Ba2Pd2Si [Fdd2]
functional: r²SCAN
unit cell volume: 1036 Å³
number of atoms in the cell: 40

MgZnTe2 [P-4m2, #115]
functional: PBEsol
unit cell volume: 122.0 Å³
number of formula units Z: 1

3R-AgFeO2
functional: r2SCANh
unit cell volume (hexagonal axes): 148.2 Å³
number of atoms in the cell: 12

MnSb2O6 [P-31m]
functional: r2SCAN+U
unit cell volume (Z = 1): 109.9 Å³

ordered Sr0.5Ca0.5Sn0.5Ge0.5Se2 [P-1, #2]
functional: HSE06
unit cell volume: 665.7 Å³
number of atoms in the cell: 24

Zr2Pd4ZnAl [P-3m1]
functional: r²SCAN
unit cell volume (Z = 1): 136.1 Å³

CuFeOF3 [C2, #5]
functional: r2SCAN+U
unit cell volume (Z = 2): 134.6 Å³

Bi3Sb5 [R3m, #160]
functional: PBE
unit cell volume (hexagonal axes, 24 atoms): 813.4 Å³